Computed values

* osmium monosilicide (OsSi) [Pm3̄m, No. 221]: DFT (r2SCAN) ρ 14.33 g/cm³, formation energy ΔEcp relative to the most competing phases 27 meV per atom, cohesive energy 6.74 eV per atom, DOS at EF 0.13 per eV per atom [lab value: density 13.98 g/cm³ (CsCl type)]